Within HSE06, Mn2CoGa (F-43m) (remark: doubtful: the run may have ended in a false, metastable or unconverged electronic or spin state) is found to have an enthalpy of formation of 0.0 eV atom⁻¹.
Within r²SCAN+rVV10, orthorhombic As6Ca5In2 (Pbam, orthorhombic) is found to have a V/N of 25 Å3/atom.
Within r²SCAN, monoclinic Li2Mn3PuS6 (C2/m, monoclinic) is found to have a modulus of the Mn atomic spin moment with SO coupling of 4.29 Bohr magnetons and a modulus of the Pu atomic spin moment with SO coupling of 4.06 Bohr magnetons.
Within r²SCAN+rVV10, AlTe2 (C2/m) (remark: elastically unstable) is found to have a mass per unit volume of 5.12 g/cc.
Within PET-OMat-S (machine-learned potential), cubic AgAuScY (F-43m, cubic) is found to have a lowest optical phonon frequency at Γ (imaginary shown as negative) of 49.63 cm^-1.
Within r²SCAN+rVV10, a film of fcc Rh (111) on tetragonal WSi2 (110), lattice match 2 is found to have a W_sep of 5.34 J/m^2, a shortest film–substrate distance of 2.53 Å and a work function difference (Rh minus WSi2) of 0.959 eV.
Within HSE06, Si vacancy in diamond cubic Si (Fd-3m) (remark: the host may rearrange around v_Si(-2)) is found to have a total spin moment for q = -2 of 0 Bohr magnetons.
orthorhombic Cu2Ge3Sr3 (Cmcm, orthorhombic) was studied in r²SCAN, where its reflectivity (450 nm) equals 41 %, its reflectivity (550 nm) equals 45 %, its reflectivity (633 nm) equals 43 % and its reflectivity (650 nm) equals 43 %.
SrMgAu2 (P4/mmm) was studied in r²SCAN, where its enthalpy of formation equals -0.6 eV atom⁻¹.
The neutral point defect Bi(Sb) in triclinic BiIrSb (P-1, triclinic) (36 atoms per supercell, pure elements as reference) was studied in LDA (remark: doubtful: it includes the strain energy of another functional's geometry), where its formation enthalpy equals 0.6 eV.
Within r²SCAN+rVV10, orthorhombic BiCuPdTe3 (P212121, orthorhombic) is found to have a ΔE_hull of 41 meV per atom, a cohesive energy (E_coh) of 3.33 eV atom⁻¹, a mass per unit volume of 7.85 g/cc and an energy of formation including the spin-orbit interaction of -0.194 eV atom⁻¹.
Ni3PtO (Pm-3m) was studied in r²SCAN, where its total DOS at the Fermi energy calculated with SOC equals 0.67 per eV per atom and its atomization energy per atom with SOC equals 4.59 eV atom⁻¹.
monoclinic AsBiRu (P21/c, monoclinic) was studied in HSE06, where its theoretical band gap with SOC equals 0.00 eV.
Within r²SCAN+rVV10 with HSE06 band edges, Pna21 ZnGeN2(010) on Pm-3m SrMnO3(100) is found to have a valence-band offset (ZnGeN2 minus SrMnO3) of 0.20 eV and a conduction-band offset (ZnGeN2 minus SrMnO3) of 1.51 eV.
tetragonal Al3NiPtRh (P4mm, tetragonal) (-1.2% [110] uniaxial strain) was studied in HISS+SOC, where its theoretical electronic band gap equals 0.0 eV.
Within r²SCAN+SOC, monoclinic Ag2Cd2GaIn (Pm, monoclinic) is found to have a DOS near EF (about ±0.4 eV) of 0.299 states/eV per atom.
Within r²SCAN with HSE06 band edges, the point defect V(Ca) in triclinic CaMgO7P2 (P-1, triclinic) is found to have a (-1/-2) thermodynamic transition level above the valence band edge of 2.38 eV and a (-1/-2) thermodynamic transition level below the conduction band edge of 4.83 eV.
Within PBEsol, trigonal AmI6La (P-3, trigonal) (m/n superlattice, m = 2, n = 2) is found to have an enthalpy of formation of -1.6 eV atom⁻¹.
CsPbF3 (R3c) was studied in r²SCAN, where its valence-band hole effective mass within the ab plane equals 0.71 mₑ and its c-axis hole effective mass equals 0.74 mₑ.
Within r²SCAN+rVV10, monoclinic GeIn2Li2Se6 (Cc, monoclinic) is found to have a VB1–VB2 splitting of 0.00 eV.
Within r²SCAN+rVV10 with HSE06 band edges, a film of monoclinic InTaO4 (110) on cubic Lu2O3 (110) is found to have a valence-band offset (InTaO4 minus Lu2O3) of -0.39 eV and a conduction-band offset (InTaO4 minus Lu2O3) of -0.75 eV.
The Al 2p XPS peak of cubic AlAs (reference: aluminium, in space group 225) was studied in r²SCAN, where its core-level-to-VBM binding energy difference equals 72.66 eV, its ΔBE equals -0.04 eV, its initial-state CLS equals -0.69 eV and its final-state contribution to the CLS equals 0.65 eV.
Within r²SCAN+rVV10, monoclinic LaPSe4 (P21/m, monoclinic) is found to have a first-order pressure coefficient of the electronic gap of -173 meV/GPa, a theoretical change in band gap per unit volumetric strain of 3.26 eV, a theoretical direct band gap deformation potential ∂Eg,dir/∂ln V of 3.09 eV and an inverse volume compressibility of 18.8 GPa.
Within PET-MAD-S 1.6 (machine-learned potential), orthorhombic ordered GaP0.8Sb0.2 (Imm2, orthorhombic) (remark: without LO-TO splitting) is found to have an ω_max(Γ) of 374 cm^-1.
Within r²SCAN+rVV10, orthorhombic HIO3 (P212121, orthorhombic) (temp. 300 K) is found to have a κL along a in a single 100 nm grain of 1.4 W m⁻¹ K⁻¹, a lattice thermal conductivity along the b axis within a single 100 nm grain of 2.4 W m⁻¹ K⁻¹ and an intragrain lattice thermal conductivity along c for a grain size of 100 nm of 1.9 W m⁻¹ K⁻¹.
monoclinic KO7P2Yb (P21/c, monoclinic) was studied in r²SCAN, where its electron effective mass along the b axis equals 22 mₑ.
Within r²SCAN+rVV10, amorphous GeSeS (atomic ratio Ge:Se:S = 7:68:25) (remark: a learned potential made the glass) is found to have a harmonic heat capacity at 100 K of 0.246 J g⁻¹ K⁻¹, a harmonic heat capacity at 150 K of 0.296 J g⁻¹ K⁻¹, a harmonic heat capacity at 200 K of 0.323 J g⁻¹ K⁻¹, a harmonic heat capacity at 250 K of 0.338 J g⁻¹ K⁻¹, a harmonic heat capacity at room temperature of 0.348 J g⁻¹ K⁻¹ and a harmonic heat capacity at 400 K of 0.358 J g⁻¹ K⁻¹.
Within PBEsol+DMFT, Ti7Ga2O6 (C2/m) is found to have a max. long-lived d moment (PM state) of 0.221 Bohr magnetons, a maximum instantaneous local moment of a d shell of 1.522 Bohr magnetons and a mass enhancement factor of 1.273.
The point defect H(i) in orthorhombic AgF4NaZn (Imma, orthorhombic) was studied in HSE06, where its (+1/-1) thermodynamic transition level above the valence band edge equals 2.99 eV and its (+1/-1) thermodynamic transition level below the conduction band edge equals 0.79 eV.
monoclinic Po3Rb2U (C2/m, monoclinic) was studied in r²SCAN+rVV10, where its Po 6p orbital occupancy per atom equals 4.6 and its occupied Po 6p band centre relative to the VBM equals -1.58 eV.
orthorhombic perovskite GaLaO3 was studied in PBEsol, where its enthalpy of formation equals -2.8 eV atom⁻¹.
The point defect Li(Hg) in tetragonal CdHgMg2Se4 (I-42m, tetragonal) was studied in DD-RSH-CAM (remark: further charges may be stable), where its (+1/-1) thermodynamic transition level above the valence band edge equals 0.64 eV and its (+1/-1) thermodynamic transition level below the conduction band edge equals 1.94 eV.